First-principles data

DFT-LDA predicts that C2GaMgSc (P-4m2, #115) has a unit cell volume (Z = 1) of 69.56 Å³ and a volume per atom of 13.91 Å³.

r2SCAN meta-GGA gives Ag3NaO2 (Ibam, #72) a unit cell volume (Z = 4) of 380.4 Å³.